Computed values

YCo$_2$B$_6$ [Pmma] was studied in GGA-PBE, where its magnetic moment per formula unit equals 0.00 μB.